First-principles data

When NaLa(SO4)2·H2O (P3121) is calculated with HSE, the electronic permittivity is 2.46, the refractive index is 1.57, the birefringence is 0.044, the reflectance below the gap is 0.049 and the electronic polarisability is 14.7 Å³ per formula unit. In experiments on it, the refractive index is 1.586 (single crystal, at 589 nm, along c).

When Sr2CaWO6 (I4/m) is calculated with HSE, the electronic permittivity is 3.81, the refractive index is 1.95, the birefringence is 0.020, the reflectance below the gap is 0.104 and the electronic polarisability is 16.0 Å³ per formula unit.

We ran HSE on CuV2F12 (P-1) and found that its electronic permittivity is 2.66, its refractive index is 1.63, its birefringence is 0.036, its reflectance below the gap is 0.057 and its electronic polarisability is 15.2 Å³ per formula unit.

We ran r2SCAN+U on VGaO4 (No. 12) and found that its electronic permittivity is 5.08, its lowest optical vibration at Γ is 98 cm⁻¹, its highest vibration at Γ, with the longitudinal shift is 1058 cm⁻¹, its lowest polar vibration is 130 cm⁻¹ and its static birefringence is 4.47.

When Ca4SbPO (No. 107) is calculated with HSE, the electronic permittivity is 6.76, the refractive index is 2.60, the birefringence is 0.062, the reflectance below the gap is 0.198 and the electronic polarisability is 26.2 Å³ per formula unit.

When Mg(ClO4)2·2H2O (No. 12) is calculated with HSE, the electronic permittivity is 2.21, the refractive index is 1.49, the birefringence is 0.018, the reflectance below the gap is 0.038 and the electronic polarisability is 12.5 Å³ per formula unit.

When NiV2O10P2 (No. 14) is calculated with r2SCAN+U and HSE06, the electronic permittivity is 3.66, the ionic permittivity is 5.08, the refractive index is 1.91, the birefringence is 0.159, the reflectance below the gap is 0.098 and the electronic polarisability is 18.9 Å³ per formula unit.

When MnPb2TeO6 (No. 225) is calculated with r2SCAN+U and HSE06 (remark: has imaginary modes), the electronic permittivity is 5.34, the refractive index is 2.31, the birefringence is 0.000, the reflectance below the gap is 0.157, the electronic polarisability is 18.8 Å³ per formula unit and the highest polar longitudinal frequency is 701 cm-1.

We ran r²SCAN on Sr2CuGaO3S (P4/nmm) and found that its electronic permittivity is 4.88, its ionic permittivity is 10.2, its refractive index is 2.21, its birefringence is 0.108, its reflectance below the gap is 0.142 and its electronic polarisability is 15.8 Å³ per formula unit.

When L21 AlVFe2 is calculated with r²SCAN, the electronic permittivity is 33.2, the ionic permittivity is 38.9, the refractive index is 5.77, the birefringence is 0.000, the reflectance below the gap is 0.496 and the electronic polarisability is 9.88 Å³ per formula unit.

When InScCu2O4 (No. 164) is calculated with HSE, the electronic permittivity is 4.50, the refractive index is 2.12, the birefringence is 0.174, the reflectance below the gap is 0.129 and the electronic polarisability is 13.6 Å³ per formula unit.

We ran r²SCAN on orthorhombic Y2Mo3O12 (Pbcn) and found that its electronic permittivity is 2.78, its ionic permittivity is 4.19, its refractive index is 1.67, its birefringence is 0.023, its reflectance below the gap is 0.063 and its electronic polarisability is 31.6 Å³ per formula unit. As measured, Y2Mo3O12 (phase not stated) has a refractive index of 2.031 (at 589 nm).

When Fe2BiLaO6 (No. 146) is calculated with HSE06, on the structure from r2SCAN+U, the electronic permittivity is 5.87.

We ran HSE on AgZnNiF6 (C2/c) and found that its electronic permittivity is 2.89, its refractive index is 1.70, its birefringence is 0.122, its reflectance below the gap is 0.067 and its electronic polarisability is 10.4 Å³ per formula unit.

We ran r2SCAN and r2SCAN+rVV10 on Mg3Si4O12 (No. 9) and found that its electronic permittivity is 2.43, its ionic permittivity is 3.62, its refractive index is 1.56, its birefringence is 0.040, its reflectance below the gap is 0.048 and its electronic polarisability is 17.6 Å³ per formula unit.

When Hg2PdCs2H4 (No. 139) is calculated with r2SCAN shifted to the HSE06 gap, the electronic permittivity is 13.7, the birefringence at long wavelengths is 3.431, the birefringence at 589 nm is 1.107, the onset of direct absorption at 1 per μm is 0.86 eV and the theoretical onset above band gap is 0.06 eV.